Calculated properties

We ran DFT-r2SCAN on CaZr2Rh3 (P4/mmm, tetragonal) and found that its unit cell volume (6 atoms) is 112.5 Å³. We ran DFT-PBEsol on Pb3S2Se (P-3m1) and found that its unit cell volume (Z = 2) is 318.9 Å³. When disodium peroxide (I41/a, tetragonal) is calculated with r²SCAN+rVV10, the unit cell volume is 447.0 Å³ and the number of formula units Z is 8. We ran DFT-PBEsol on TaVSe5 (I4mm, tetragonal) and found that its unit cell volume is 506.8 Å³ and its number of formula units Z is 2.